Formula; Symmetry; Theory; Result
312 MAX phase Ti₃C₂Sn; -; r²SCAN+SOC; "unit cell volume 159.2 Å³; number of formula units Z 2"
ZrIr₄Ga; F4̄3m; PET-OMat-S (machine-learned potential); unit cell volume (24 atoms) 402.3 Å³